Q: What does DFT-r2SCAN give for paired C-on-Y and Y-on-C antisites in tetragonal YC2 (charge: 0) (remark: ends as another defect, in which an exchanged atom lies far from the site that it was given)?
A: The formation energy of a pair of neighbouring anti-site defects is 7.03 eV.

Task: estimate the r²SCAN+rVV10 result for paired As-on-Cd and Cd-on-As antisites in tetragonal cadmium arsenide (CdAs2) [I4122, no. 98] (charge: 0).
Answer: formation energy of a pair of neighbouring anti-site defects 2.37 eV

Q: What does r²SCAN+rVV10 give for Cd and In on each other's sites in CdInPS [R3m] (charge: 0)?
A: The formation energy of a pair of neighbouring anti-site defects is 0.59 eV.

Task: estimate the r²SCAN+rVV10 result for paired Hf-on-Te and Te-on-Hf antisites in orthorhombic hafnium telluride (HfTe5) [Cmcm, no. 63] (charge: 0).
Answer: formation energy of a pair of neighbouring anti-site defects 2.60 eV

Task: estimate the DFT-r2SCAN result for paired Ni-on-Sb and Sb-on-Ni antisites in hexagonal nickel zirconium antimonide (Ni2ZrSb) [P63/mmc, no. 194] (charge: 0).
Answer: formation energy of a pair of neighbouring anti-site defects 3.02 eV

Q: What does DFT-r2SCAN give for paired Cu-on-Y and Y-on-Cu antisites in orthorhombic Y-Cu compound YCu2 [Imma, no. 74] (charge: 0)?
A: The formation energy of a pair of neighbouring anti-site defects is 2.86 eV.

Task: estimate the DFT-r2SCAN result for paired Al-on-In and In-on-Al antisites in monoclinic ordered In0.125Al0.875N [Cm, no. 8] (charge: 0).
Answer: formation energy of a pair of neighbouring anti-site defects -0.67 eV

Q: What does r²SCAN+rVV10 give for paired Al-on-Cu and Cu-on-Al antisites in monoclinic Al2Cu2Te3Se [C2, no. 5] (charge: 0)?
A: The formation energy of a pair of neighbouring anti-site defects is 0.99 eV.